Computed values

Calculations on C vacancy in Ca2(C2O4)Cl2·2H2O (space group C2/m) with HSE06 yield a transition level above valence band (+1/0) of 1.45 eV and a transition level below conduction band (+1/0) of 3.80 eV.